Sn12Ge11TeO48 [P2/m] / B3LYP / total magnetic moment: 0.00 μB/formula unit
Ca2Mn3O8 [C2/m, no. 12] / r2SCAN / total magnetic moment: 9.00 μB/formula unit
ZrTi4Pd5 [P4/mmm, no. 123] / r2SCAN / total magnetic moment: 0.00 μB/formula unit
CsMnCoCl6 [P312, no. 149] / HSE06 (remark: another spin order may be lower) / total magnetic moment: 5.00 μB/formula unit
HfVSe4 [P2/m, no. 10] / PBEsol / total magnetic moment: 1.14 μB/formula unit
CoCu [P-6m2, no. 187] / WC (remark: doubtful) / total magnetic moment: 1.63 μB/formula unit
ScMg3TiSb4 [P6_3/mmc, no. 194] / r2SCAN+rVV10 / total magnetic moment: 0.00 μB/formula unit
Sc2FeH2 [I4/mmm, no. 139] / PBE / total magnetic moment: 0.00 μB/formula unit
RbNa2HoBr6 [C2] / r2SCAN+rVV10 (remark: 4f moments left out) / total magnetic moment: 0.00 μB/formula unit
RbWO3F [Cm, no. 8] / r2SCAN / total magnetic moment: 0.00 μB/formula unit
AgLuTe2 [P-421m] / r2SCAN / total magnetic moment: 0.00 μB/formula unit
TlFe7Mo12O48 [P1, no. 1] / r2SCAN+U (remark: the magnetic order is undecided) / total magnetic moment: 5.00 μB/formula unit
Be13C5N2 [I-4m2, no. 119] / PBE / total magnetic moment: 0.00 μB/formula unit
TiMo3C4 [R-3m, no. 166] / r2SCAN / total magnetic moment: 0.00 μB/formula unit
BaCaGa [P4/nmm] / r2SCAN / total magnetic moment: 0.92 μB/formula unit
B2 CoFe [Pm-3m, no. 221] / r2SCAN / total magnetic moment: 4.85 μB/formula unit
MnFeSe2 [Pna21] / r2SCAN+rVV10 / total magnetic moment: 1.0 μB/formula unit
MnCuSb [F-43m, no. 216] / r2SCAN / total magnetic moment: 0.00 μB/formula unit
Rb2Ca9Se9 [P4/nmm, no. 129] / r2SCAN / total magnetic moment: 0.00 μB/formula unit
MnTi2O5 [C2/c, no. 15] / r2SCAN+U / total magnetic moment: 0.00 μB/formula unit
α-MnO2 / AM05 (remark: not the ground state) / total magnetic moment: 3.0 μB/formula unit
NbPS [Immm, no. 71] / r2SCAN / total magnetic moment: 0.00 μB/formula unit
Sr2MgSbO6 [R-3] / r2SCAN / total magnetic moment: 1.0 μB/formula unit
VRu4Ge3 [I4/mmm] / GAM (remark: other calculations of this phase find no net moment) / total magnetic moment: 0.92 μB/formula unit
TlHgF [P4mm, no. 99] / optB86b-vdW / total magnetic moment: 0.00 μB/formula unit
Mo2Co3Pt3 [P-4m2, no. 115] / PBEsol (remark: another spin order may be lower) / total magnetic moment: 2.57 μB/formula unit
Lu3Ru2Ge3 [Cmcm, no. 63] / r2SCAN / total magnetic moment: 0.00 μB/formula unit
Nb2PTe2 [R-3m, no. 166] / r2SCAN+rVV10 / total magnetic moment: 0.00 μB/formula unit
Zr5NiSn3 [P6_3/mcm, no. 193] / r2SCAN / total magnetic moment: 0.00 μB/formula unit
NaYSiSe4 [Ama2, no. 40] / r2SCAN / total magnetic moment: 0.00 μB/formula unit
Cu3ScO6 [Cmmm, no. 65] / HSE06 / total magnetic moment: 0.00 μB/formula unit
Sc2TiMnAu8 [I4/mmm, no. 139] / v2-sregTM (remark: another spin order may be lower) / total magnetic moment: 4.45 μB/formula unit